| Crystal | Symmetry | Method | Remark | Energy of mixing from Na3PoF and Ag3PoF in the Pm-3m structure [meV/atom] |
|---|---|---|---|---|
| Na2AgPoF | P4/mmm, #123 | DFT-LDA | doubtful: the cell and its end members may not have kept one structure | -74.65 |